| compound | space group | case | method | electronic heat capacity coefficient γ [mJ/(mol K²)] |
|---|---|---|---|---|
| WNb₂TaTe₈ | No. 187 | - | PBEsol+DMFT | 28.04 |
| CaCo2O6 | P-31m | +0.75% uniaxial strain along [11-20] | PBEsol+DMFT | 89.163 |
| PtTiGe | No. 62 | cell parameters taken from TiNiGe | PBEsol+DMFT | 0.864 |
| Pt₂CoSc₃ | No. 123 | (001) plane strained biaxially by +1.5%, remaining dimensions unchanged | PBEsol+DMFT | 17.070 |
| Mo2IrNiGe2 | P-4m2 | - | PBEsol+DMFT | 22.944 |
| Ag₅PtNi₂ | No. 65 | - | PBEsol+DMFT | 25.568 |
| Ta2CoAl3 | R-3m | - | PBEsol+DMFT | 13.926 |
| Ni₄PdPt | No. 216 | - | PBEsol+DMFT | 134.34 |